Calculated properties

Calculations on Sn4C3O (R-3m) with r2SCAN yield a unit cell volume (hexagonal axes) of 337.6 Å³ and a number of atoms in the cell of 24. Calculations on Sn5SSe2Te2 (Imm2) with PBEsol yield a unit cell volume of 553.8 Å³ and a number of atoms in the cell of 20.